Q: What does r²SCAN+rVV10 give for the (101) surface of Ba2SrSnO (Imma) (ending in Ba2Sn2 over Sr and, on the other side, ending in Sr over Ba2O2)?
A: The averaged surface energy E_surf is 0.78 J/m² and the mean tensile surface stress τ (in-plane average) is 0.9 N/m.